Computed values

crystal	symmetry	functional	remark	total energy with respect to the P3m1 configuration with 13% unlike-atom pairs [meV atom⁻¹]
rhombohedral WSSe	R3m	LDA	doubtful: it includes the strain energy of another functional's geometry	-5.031